Simulation summary

crystal	space group	theory	result
SrGa2	P6/mmm	r²SCAN	volume of the unit cell (Z = 1) 77.01 Å³
tetragonal CsAuCl3 perovskite	I4/mmm	HSEsol	volume of the unit cell (Z = 4) 599.2 Å³
BaRuPF	No. 129	GGA-PBE	volume of the unit cell (Z = 2) 158.5 Å³
rock-salt LiCl	Fm-3m	PET-OMAD-S (machine-learned potential)	volume of the unit cell 129.9 Å³; number of atoms in the cell 8
Ge3Si5	No. 156	LAK	volume of the unit cell 173.4 Å³; number of formula units Z 1
TiAuAl	No. 187	r2SCAN+rVV10	volume of the unit cell (Z = 1) 49.14 Å³; volume per atom 16.38 Å³
BOF	Amm2	r2SCAN+D4	volume of the unit cell (6 atoms) 63.60 Å³
Zr2Rh2AsP	P-4m2	r²SCAN	volume of the unit cell (6 atoms) 108.9 Å³; volume per atom 18.15 Å³
MoSeTe	P-6m2	DFT-LDA	volume of the unit cell 128.4 Å³; number of formula units Z 2
MoFe2B4	No. 71	GGA-PBEsol	volume of the unit cell (Z = 2) 113.9 Å³
Li7TaAs4	No. 15	PET-OMat-S+D3(BJ) (machine-learned potential)	volume of the unit cell 836.9 Å³; number of atoms in the cell 48
ZnSiSb2	I-42d	optB88-vdW	volume of the unit cell (Z = 4) 453.3 Å³
InBiS2	Cm	r2SCAN+rVV10	volume of the unit cell 214.2 Å³; number of atoms in the cell 8
Sc6Zn5Si	No. 65	r²SCAN	volume of the unit cell (Z = 2) 438.0 Å³
Ge5Si2C	No. 156	GFN1-xTB (tight binding)	volume of the unit cell 167.3 Å³; number of formula units Z 1
LaNi2Rh3	No. 191	r²SCAN	volume of the unit cell 96.24 Å³; number of formula units Z 1